Calculations on RaSrPdO2F2 (I4mm) with r2SCAN yield a DOS at the Fermi level of 0.26 per eV per atom.